First-principles data

When PtNi2Sb [P4/mmm] is calculated with r²SCAN, the principal component of the electric field gradient at the nickel site is -5.26 ×10²¹ V/m², the Ni quadrupolar asymmetry parameter ηQ is 0.33, the magnitude of CQ(Ni) is 20.6 MHz, the max. NQR freq. (Ni) is 10.5 MHz and the principal component of the electric field gradient at the antimony site is -2.59 ×10²¹ V/m².

When ZnY4PSe2 [P2/m] is calculated with r²SCAN, the principal component of the electric field gradient at the zinc site is 4.17 ×10²¹ V/m², the Zn quadrupolar asymmetry parameter ηQ is 0.65, the magnitude of CQ(Zn) is 12.3 MHz, the max. NQR freq. (Zn) is 3.45 MHz, the principal component of the electric field gradient at the phosphorus site is -0.56 ×10²¹ V/m² and the P quadrupolar asymmetry parameter ηQ is 0.92.

We ran r²SCAN on GeSi2P4 [P-42m] and found that its principal component of the electric field gradient at the germanium site is -0.92 ×10²¹ V/m², its Ge quadrupolar asymmetry parameter ηQ is 0.00, its magnitude of CQ(Ge) is 4.34 MHz, its max. NQR freq. (Ge) is 0.724 MHz, its principal component of the electric field gradient at the silicon site is 0.27 ×10²¹ V/m² and its Si quadrupolar asymmetry parameter ηQ is 0.58.

We ran r2SCAN+rVV10 on Tl2Te3 (dithallium tritelluride) [C2/c] and found that its principal component of the electric field gradient at the thallium site is -7.87 ×10²¹ V/m² and its Tl quadrupolar asymmetry parameter ηQ is 0.78.

We ran r²SCAN on RhV2Ti2 [I4/mmm] and found that its principal component of the electric field gradient at the titanium site is -1.21 ×10²¹ V/m², its Ti quadrupolar asymmetry parameter ηQ is 0.55, its magnitude of CQ(Ti) is 7.25 MHz, its max. NQR freq. (Ti) is 1.51 MHz, its principal component of the electric field gradient at the vanadium site is 3.16 ×10²¹ V/m² and its V quadrupolar asymmetry parameter ηQ is 0.22.

When CoMn3O8 [R-3m] is calculated with r2SCAN+U+rVV10, the principal component of the electric field gradient at the cobalt site is 12.1 ×10²¹ V/m², the Co quadrupolar asymmetry parameter ηQ is 0.00, the magnitude of CQ(Co) is 123 MHz, the max. NQR freq. (Co) is 26.3 MHz, the principal component of the electric field gradient at the manganese site is 2.29 ×10²¹ V/m² and the Mn quadrupolar asymmetry parameter ηQ is 0.06.

We ran r²SCAN on LiLa2TaO6 [P21/c] and found that its principal component of the electric field gradient at the lithium site is -0.038 ×10²¹ V/m², its Li quadrupolar asymmetry parameter ηQ is 0.55, its magnitude of CQ(Li) is 0.036 MHz, its max. NQR freq. (Li) is 0.019 MHz, its principal component of the electric field gradient at the lanthanum site is -11.7 ×10²¹ V/m² and its La quadrupolar asymmetry parameter ηQ is 0.26.

When PtPd2Ca2 [C2/c] is calculated with r²SCAN, the principal component of the electric field gradient at the calcium site is 0.99 ×10²¹ V/m², the Ca quadrupolar asymmetry parameter ηQ is 0.81, the magnitude of CQ(Ca) is 0.975 MHz, the max. NQR freq. (Ca) is 0.194 MHz, the principal component of the electric field gradient at the palladium site is 11.4 ×10²¹ V/m² and the Pd quadrupolar asymmetry parameter ηQ is 0.40.

When C14H16F5N3O [P-1] is calculated with r2SCAN+rVV10, the principal component of the electric field gradient at the oxygen site is 20.8 ×10²¹ V/m², the O quadrupolar asymmetry parameter ηQ is 0.96, the magnitude of CQ(O) is 12.9 MHz and the max. NQR freq. (O) is 3.43 MHz.

We ran r²SCAN on MgLi4N3H3 [Imm2] and found that its principal component of the electric field gradient at the magnesium site is -1.35 ×10²¹ V/m², its Mg quadrupolar asymmetry parameter ηQ is 0.61, its magnitude of CQ(Mg) is 6.49 MHz and its max. NQR freq. (Mg) is 1.83 MHz.

We ran r²SCAN on ScSrBS4 [P21/m] and found that its principal component of the electric field gradient at the strontium site is -3.01 ×10²¹ V/m², its Sr quadrupolar asymmetry parameter ηQ is 0.84, its magnitude of CQ(Sr) is 22.2 MHz, its max. NQR freq. (Sr) is 3.48 MHz, its principal component of the electric field gradient at the scandium site is 3.28 ×10²¹ V/m² and its Sc quadrupolar asymmetry parameter ηQ is 0.80.

We ran r²SCAN on Cu3Pt3Rh2 [Immm] and found that its principal component of the electric field gradient at the rhodium site is 1.11 ×10²¹ V/m².

We ran r2SCAN+rVV10 on PaBr5 (protactinium(V) bromide) [P21/c] and found that its principal component of the electric field gradient at the protactinium site is -18.8 ×10²¹ V/m² and its Pa quadrupolar asymmetry parameter ηQ is 0.27.

When SbICl8 [P41] is calculated with r2SCAN+rVV10, the principal component of the electric field gradient at the antimony site is -6.74 ×10²¹ V/m², the Sb quadrupolar asymmetry parameter ηQ is 0.42, the magnitude of CQ(Sb) is 88.5 MHz, the max. NQR freq. (Sb) is 25.7 MHz, the principal component of the electric field gradient at the iodine site is -174 ×10²¹ V/m² and the I quadrupolar asymmetry parameter ηQ is 0.10.

When Ba2Ag3In4Al [P-4m2] is calculated with r²SCAN, the principal component of the electric field gradient at the barium site is 3.46 ×10²¹ V/m², the Ba quadrupolar asymmetry parameter ηQ is 0.43, the magnitude of CQ(Ba) is 19.7 MHz, the max. NQR freq. (Ba) is 10.2 MHz, the principal component of the electric field gradient at the aluminum site is -1.10 ×10²¹ V/m² and the Al quadrupolar asymmetry parameter ηQ is 0.00.

We ran r²SCAN on Au4NiSc5 [P4/mmm] and found that its principal component of the electric field gradient at the nickel site is 0.45 ×10²¹ V/m², its Ni quadrupolar asymmetry parameter ηQ is 0.00, its magnitude of CQ(Ni) is 1.76 MHz and its max. NQR freq. (Ni) is 0.881 MHz.

When C17H10Br2O4S [P-1] is calculated with r2SCAN+rVV10, the principal component of the electric field gradient at the sulfur site is -1.58 ×10²¹ V/m², the S quadrupolar asymmetry parameter ηQ is 0.43, the magnitude of CQ(S) is 2.66 MHz and the max. NQR freq. (S) is 1.37 MHz.

When Cu2Ca3Ge2P4 [P-3m1] is calculated with r2SCAN+rVV10, the principal component of the electric field gradient at the copper site is 12.6 ×10²¹ V/m², the Cu quadrupolar asymmetry parameter ηQ is 0.00, the magnitude of CQ(Cu) is 66.8 MHz, the max. NQR freq. (Cu) is 33.4 MHz, the principal component of the electric field gradient at the germanium site is -4.03 ×10²¹ V/m² and the Ge quadrupolar asymmetry parameter ηQ is 0.00.

We ran r²SCAN on Cu2Pt4Rh3 [C2/m] and found that its principal component of the electric field gradient at the copper site is 0.26 ×10²¹ V/m², its Cu quadrupolar asymmetry parameter ηQ is 0.50, its magnitude of CQ(Cu) is 1.39 MHz and its max. NQR freq. (Cu) is 0.722 MHz.

We ran r²SCAN on WK2O3S [C2/m] and found that its principal component of the electric field gradient at the tungsten site is 9.32 ×10²¹ V/m², its W quadrupolar asymmetry parameter ηQ is 0.06, its principal component of the electric field gradient at the sulfur site is 4.67 ×10²¹ V/m², its S quadrupolar asymmetry parameter ηQ is 0.17, its magnitude of CQ(S) is 7.83 MHz and its max. NQR freq. (S) is 3.93 MHz.

We ran r2SCAN+rVV10 on La4C2S [R-3m] and found that its principal component of the electric field gradient at the carbon site is 0.24 ×10²¹ V/m², its C quadrupolar asymmetry parameter ηQ is 0.00, its principal component of the electric field gradient at the sulfur site is 0.85 ×10²¹ V/m², its S quadrupolar asymmetry parameter ηQ is 0.00, its magnitude of CQ(S) is 1.43 MHz and its max. NQR freq. (S) is 0.714 MHz.

We ran r²SCAN on AgBiO2 [P63/mmc] and found that its principal component of the electric field gradient at the silver site is -23.4 ×10²¹ V/m², its Ag quadrupolar asymmetry parameter ηQ is 0.00, its principal component of the electric field gradient at the bismuth site is 19.3 ×10²¹ V/m², its Bi quadrupolar asymmetry parameter ηQ is 0.00, its magnitude of CQ(Bi) is 196 MHz and its max. NQR freq. (Bi) is 32.7 MHz.

We ran r2SCAN+rVV10 on Pb4Po3I2 [C2/m] and found that its principal component of the electric field gradient at the iodine site is 9.22 ×10²¹ V/m², its I quadrupolar asymmetry parameter ηQ is 0.15, its magnitude of CQ(I) is 153 MHz and its max. NQR freq. (I) is 45.8 MHz.

We ran r²SCAN on AgCu2Mg [Pmmn] and found that its principal component of the electric field gradient at the magnesium site is 0.09 ×10²¹ V/m², its Mg quadrupolar asymmetry parameter ηQ is 0.14, its magnitude of CQ(Mg) is 0.455 MHz, its max. NQR freq. (Mg) is 0.136 MHz, its principal component of the electric field gradient at the copper site is 0.88 ×10²¹ V/m² and its Cu quadrupolar asymmetry parameter ηQ is 0.34.

When Ga5Ir6Mg [Cmmm] is calculated with r²SCAN, the principal component of the electric field gradient at the magnesium site is 0.08 ×10²¹ V/m², the magnitude of CQ(Mg) is 0.373 MHz and the max. NQR freq. (Mg) is 0.112 MHz.

When LiBaAlBi2 [I-4m2] is calculated with r2SCAN+rVV10, the principal component of the electric field gradient at the lithium site is -0.025 ×10²¹ V/m², the Li quadrupolar asymmetry parameter ηQ is 0.00, the magnitude of CQ(Li) is 0.024 MHz, the max. NQR freq. (Li) is 0.012 MHz, the principal component of the electric field gradient at the barium site is 0.47 ×10²¹ V/m² and the Ba quadrupolar asymmetry parameter ηQ is 0.00.

We ran r²SCAN on Ca2Zn3Ga2 [C2/m] and found that its principal component of the electric field gradient at the calcium site is 0.86 ×10²¹ V/m², its Ca quadrupolar asymmetry parameter ηQ is 0.09, its magnitude of CQ(Ca) is 0.845 MHz, its max. NQR freq. (Ca) is 0.181 MHz, its principal component of the electric field gradient at the gallium site is 6.20 ×10²¹ V/m² and its Ga quadrupolar asymmetry parameter ηQ is 0.98.

When Bi2VHf6 [P-62m] is calculated with r²SCAN, the principal component of the electric field gradient at the vanadium site is 4.21 ×10²¹ V/m², the V quadrupolar asymmetry parameter ηQ is 0.29, the magnitude of CQ(V) is 5.30 MHz, the max. NQR freq. (V) is 1.13 MHz, the principal component of the electric field gradient at the bismuth site is 2.59 ×10²¹ V/m² and the Bi quadrupolar asymmetry parameter ηQ is 0.20.

When MgK3H5 [I4/mcm] is calculated with r²SCAN, the principal component of the electric field gradient at the magnesium site is -0.82 ×10²¹ V/m², the Mg quadrupolar asymmetry parameter ηQ is 0.00, the magnitude of CQ(Mg) is 3.93 MHz and the max. NQR freq. (Mg) is 1.18 MHz.

When BiY6P3Se2 [C2/m] is calculated with r²SCAN, the principal component of the electric field gradient at the bismuth site is 2.60 ×10²¹ V/m², the Bi quadrupolar asymmetry parameter ηQ is 0.78, the magnitude of CQ(Bi) is 26.5 MHz, the max. NQR freq. (Bi) is 4.19 MHz, the principal component of the electric field gradient at the selenium site is -1.86 ×10²¹ V/m² and the Se quadrupolar asymmetry parameter ηQ is 0.92.

When CuNb2S6 [C2/m] is calculated with r2SCAN+rVV10, the principal component of the electric field gradient at the copper site is -0.81 ×10²¹ V/m², the Cu quadrupolar asymmetry parameter ηQ is 0.67, the magnitude of CQ(Cu) is 4.29 MHz, the max. NQR freq. (Cu) is 2.30 MHz, the principal component of the electric field gradient at the niobium site is -5.55 ×10²¹ V/m² and the Nb quadrupolar asymmetry parameter ηQ is 0.74.

When AuYP2 [P4/nmm] is calculated with r²SCAN, the principal component of the electric field gradient at the yttrium site is 2.69 ×10²¹ V/m² and the Y quadrupolar asymmetry parameter ηQ is 0.00.